Computed values

In₄CrCl₆ in P4/mnc
functional: r2SCAN+U+rVV10
conventional cell volume: 591.1 Å³
number of formula units Z: 2

BaZn₂Si₂ in I4/mmm
functional: GGA-PBEsol
cell volume V: 197.3 Å³
number of formula units Z: 2

Hf4PtCu in P2/m
functional: r2SCAN meta-GGA
unit cell volume: 113.3 Å³
number of atoms in the cell: 6

YGaSe₂H₂ in Pmm2
functional: GGA-PBEsol
volume of the unit cell (6 atoms): 91.42 Å³

B3 BeS
functional: GGA-PBEsol
volume of the unit cell: 113.2 Å³
number of formula units Z: 4

Pt9AuSn2 in P4/mmm
functional: r2SCAN meta-GGA
volume of the conventional unit cell (Z = 1): 193.6 Å³

ScCu₂GaO₄ in P-3m1
functional: GGA-PBEsol
volume of the unit cell: 94.33 Å³
number of formula units Z: 1
volume per atom: 11.79 Å³

CuGaAsF in I2₁2₁2₁
functional: GGA-PBE
volume of the conventional unit cell (Z = 4): 344.5 Å³
volume per atom: 21.53 Å³

Ir₂CuSn in Fm-3m
functional: GGA-PBEsol
unit cell volume (Z = 4): 235.2 Å³

Ti₄Al₂CO in P-3m1
functional: r2SCAN meta-GGA
unit cell volume (Z = 1): 106.9 Å³
volume per atom: 13.36 Å³

La2SbO2 in I4/mmm
functional: r2SCAN meta-GGA
unit cell volume (Z = 2): 231.0 Å³
volume per atom: 23.10 Å³

TiNb2CN2 in P-3m1
functional: PET-OMAD-S (machine-learned potential)
conventional cell volume (Z = 1): 62.01 Å³